First-principles data

## LaAcGaN3 (space group C2/c), (010) surface
r²SCAN+rVV10 results
remark: about 1.3 eV more on a face of like energy
surface semilocal ionisation energy: 2.32 eV
surface semilocal electron affinity: 0.25 eV